tetragonal strontium ruthenium silicide (SrRuSi) in P4/nmm, tetragonal by DFT-LDA => ρ 5.57 g/cm^3, DOS at the Fermi level 0.40 per eV per atom
tetragonal lithium vanadium fluoride (LiV2F6) in P42/mnm, tetragonal by r2SCAN+U => ρ 3.66 g/cm^3, decomposition energy ΔEd (compound minus competing phases) -15 meV/atom, DOS at the Fermi level 0.25 per eV per atom
tetragonal intermetallic MgAu2Sn2 in P-4m2, tetragonal by r²SCAN => ρ 8.54 g/cm^3, decomposition energy ΔEd (compound minus competing phases) 159 meV/atom, cohesive energy Ec 3.19 eV atom⁻¹, DOS at the Fermi level 0.52 per eV per atom
tetragonal potassium lithium yttrium antimonide (K2LiYSb2) in P-4m2, tetragonal by r²SCAN => ρ 3.37 g/cm^3, decomposition energy ΔEd (compound minus competing phases) -20 meV/atom, cohesive energy Ec 2.99 eV atom⁻¹
Ta3Co8Be3 in Fm-3m by r²SCAN => ρ 10.85 g/cm^3, decomposition energy ΔEd (compound minus competing phases) 69 meV/atom, cohesive energy Ec 5.36 eV atom⁻¹, DOS at the Fermi level 0.88 per eV per atom
trigonal Sr2ZnO2I2 in P-3m1, trigonal by r2SCAN+rVV10 => ρ 4.37 g/cm^3, decomposition energy ΔEd (compound minus competing phases) 245 meV/atom, cohesive energy Ec 4.00 eV atom⁻¹
Cs2GeI4 in Fmm2 by r2SCAN+rVV10 => ρ 4.34 g/cm^3, decomposition energy ΔEd (compound minus competing phases) 14 meV/atom, cohesive energy Ec 2.80 eV atom⁻¹
tetragonal cesium magnesium indium phosphide (Cs2Mg4In2P3) in I4/mmm, tetragonal by r2SCAN+rVV10 => ρ 3.53 g/cm^3, cohesive energy Ec 2.86 eV atom⁻¹, DOS at the Fermi level 0.25 per eV per atom
tetragonal sodium molybdenum chloride (Na2MoCl4) in P4/mcc, tetragonal by r2SCAN+U+rVV10 => ρ 2.66 g/cm^3, decomposition energy ΔEd (compound minus competing phases) 124 meV/atom
monoclinic Al4CrO5(OH)5 in Cm, monoclinic by r2SCAN+rVV10 => ρ 3.39 g/cm^3, decomposition energy ΔEd (compound minus competing phases) 29 meV/atom, cohesive energy Ec 5.35 eV atom⁻¹
BaRuZnSb2 in P4/nmm by r²SCAN => ρ 6.90 g/cm^3, cohesive energy Ec 3.55 eV atom⁻¹, DOS at the Fermi level 0.249 per eV per atom
tetragonal platinum iodide (PtI2) in P41212, tetragonal by r2SCAN+rVV10 => ρ 7.66 g/cm^3, cohesive energy Ec 3.10 eV atom⁻¹ [observed: PtI2 (P21/c): density = 7.65 g/cm³; PtI2 (phase not stated): cohesive energy = 2.87 eV per atom (heats of formation)]
tetragonal rhodium niobium oxide (RhNbO4) in I41md, tetragonal by r²SCAN => ρ 6.42 g/cm^3, decomposition energy ΔEd (compound minus competing phases) -12 meV/atom, cohesive energy Ec 5.94 eV atom⁻¹
monoclinic tin iridium selenide (SnIr2Se5) in P2/m, monoclinic by r2SCAN+rVV10 => ρ 8.36 g/cm^3, decomposition energy ΔEd (compound minus competing phases) -23 meV/atom, cohesive energy Ec 4.48 eV atom⁻¹
rhombohedral gallium chromium vanadium oxide (GaCrV2O6) in R3, rhombohedral by r2SCAN+U => ρ 5.34 g/cm^3
cubic K3Sb in Fm-3m by r2SCAN+rVV10 => ρ 2.70 g/cm^3, decomposition energy ΔEd (compound minus competing phases) -65 meV/atom, cohesive energy Ec 1.94 eV atom⁻¹ [observed: density = 2.59 g/cm³ (cubic, BiF3 type, X-ray density)]
KCa(OH)3 in R3c by r2SCAN+rVV10 => ρ 2.23 g/cm^3, decomposition energy ΔEd (compound minus competing phases) 42 meV/atom, cohesive energy Ec 4.13 eV atom⁻¹
trigonal strontium calcium phosphide (Sr2CaP2) in P-3m1, trigonal by LAK => ρ 3.00 g/cm^3, decomposition energy ΔEd (compound minus competing phases) 19 meV/atom
trigonal lanthanum iridium phosphide (La7Ir2P6) in P-3m1, trigonal by GGA-PBEsol => ρ 6.61 g/cm^3, DOS at the Fermi level 0.35 per eV per atom
cubic titanium technetium germanide (TiTc2Ge) in Fm-3m, cubic by r²SCAN => ρ 9.20 g/cm^3, cohesive energy Ec 5.68 eV atom⁻¹, DOS at the Fermi level 0.91 per eV per atom
tetragonal lithium telluride (LiTe) in P42/mnm, tetragonal, no spin by r2SCAN+rVV10 => ρ 3.77 g/cm^3, cohesive energy Ec 2.86 eV atom⁻¹
tetragonal NaSi2BO6 in I-4, tetragonal by r²SCAN => ρ 2.63 g/cm^3, decomposition energy ΔEd (compound minus competing phases) 58 meV/atom, cohesive energy Ec 6.12 eV atom⁻¹
tetragonal rubidium sodium barium hydride (RbNaBaH4) in I4mm, tetragonal by rev-vdW-DF2 => ρ 3.19 g/cm^3, decomposition energy ΔEd (compound minus competing phases) 9 meV/atom
AlV2F9 in P-3m1 by r2SCAN+U => ρ 3.07 g/cm^3, decomposition energy ΔEd (compound minus competing phases) 23 meV/atom